Simulation summary

Calculations on Cs2IBr7 (I4/mmm) with r²SCAN+rVV10 yield a cell volume V of 808.4 Å³, a number of formula units Z of 2 and a volume per atom of 40.42 Å³.
With r2SCAN, we obtain for PtPd₇Mo₄ (#5) a volume of the conventional unit cell (24 atoms) of 357.5 Å³.
With PBE, we obtain for rock-salt tin monotelluride (#225) a volume of the conventional unit cell (8 atoms) of 263.3 Å³ and a volume per atom of 32.91 Å³.
With r2SCAN, we obtain for InMnPt₂ (#139) a conventional cell volume of 129.0 Å³ and a number of formula units Z of 2.
With HSE06, we obtain for Cu₅NiCa₆As₆ (#38) a conventional cell volume of 736.6 Å³ and a number of formula units Z of 2.
With PBEsol, we obtain for GaIrMn (#107) (remark: not the ground state) a unit cell volume of 77.63 Å³, a number of formula units Z of 2 and a volume per atom of 12.94 Å³.
With r2SCAN, we obtain for B₂P₂O₇F₂ (#147) a unit cell volume (13 atoms) of 139.9 Å³ and a volume per atom of 10.76 Å³.
With r²SCAN+rVV10, we obtain for Co₄IrNb (#216) a conventional cell volume (24 atoms) of 294.6 Å³ and a volume per atom of 12.27 Å³.